Calculated properties

| Formula | Symmetry | Functional | Result |
|---|---|---|---|
| vanadium aluminum tin carbide V4AlSnC2 | No. 187 | r²SCAN | electric field gradient Vzz at Al -3.80 ×10²¹ V/m²; Al-site field-gradient asymmetry parameter 0.00; absolute value of the nuclear quadrupole coupling constant of aluminum 13.5 MHz; position of the highest-frequency peak in the aluminum NQR spectrum 4.04 MHz; electric field gradient Vzz at Sn -26.0 ×10²¹ V/m²; Sn-site field-gradient asymmetry parameter 0.00 |
| Sr2AgGeSi2 | No. 69 | r²SCAN | electric field gradient Vzz at Si 1.84 ×10²¹ V/m²; Si-site field-gradient asymmetry parameter 0.41 |
| CdB2O2(OH)4 | No. 15 | r²SCAN | electric field gradient Vzz at Cd -6.20 ×10²¹ V/m²; Cd-site field-gradient asymmetry parameter 0.44; electric field gradient Vzz at B 0.32 ×10²¹ V/m²; B-site field-gradient asymmetry parameter 0.24; absolute value of the nuclear quadrupole coupling constant of boron 0.315 MHz; position of the highest-frequency peak in the boron NQR spectrum 0.159 MHz |
| thallium yttrium sulfide TlYS2 | No. 166 | r2SCAN+rVV10 | electric field gradient Vzz at Tl -7.58 ×10²¹ V/m²; Tl-site field-gradient asymmetry parameter 0.00; electric field gradient Vzz at Y 1.69 ×10²¹ V/m²; Y-site field-gradient asymmetry parameter 0.00; electric field gradient Vzz at S 1.08 ×10²¹ V/m²; S-site field-gradient asymmetry parameter 0.00 |